## InTe (R3m)
r²SCAN+D3(BJ) results
volume of the unit cell (hexagonal axes): 426.6 Å³
number of atoms in the cell: 12

## argutite (GeO2)
B3LYP results
unit cell volume: 57.18 Å³
number of formula units Z: 2

## Ga5PAs4 (R3m)
DFT (r2SCAN) results
unit-cell volume (hexagonal axes): 666.7 Å³
number of formula units Z: 3

## VTa3C4 (Pm-3m)
hybrid DFT (HSE06) results
cell volume: 84.38 Å³
number of formula units Z: 1

## Ti5Co6Ta (Cmmm)
PET-OMat-S (machine-learned potential) results
conventional cell volume (Z = 2): 324.5 Å³

## Ir3Ru (Pmmm)
DFT (PBEsol) results
unit cell volume (4 atoms): 55.44 Å³
volume per atom: 13.86 Å³

## TaTi3 (Imm2)
EAM (force field) results
volume of the conventional unit cell (8 atoms): 142.1 Å³

## fcc Pt
DFT (PBEsol) results
unit cell volume: 60.08 Å³
number of atoms in the cell: 4
volume per atom: 15.02 Å³